Computed values

According to DFT-r2SCAN, Zr3Pb (space group No. 221) has a magnetic moment of 0.0 μ_B/atom. According to DFT-r2SCAN, KZn2ReN4 (space group No. 121) has a ρ_calc of 6.30 g cm⁻³ and a crystal binding energy relative to isolated atoms of 4.01 eV atom⁻¹. According to r²SCAN+rVV10, Cs3Co2Fe2O8 (space group No. 81) has a formation enthalpy of -1.6 eV atom⁻¹. According to r²SCAN+rVV10, ThSnI6 (space group P-31c) has a ρ_calc of 5.32 g cm⁻³, a formation energy ΔE_cp relative to the most competing phases of 39 meV per atom and a crystal binding energy relative to isolated atoms of 3.35 eV atom⁻¹.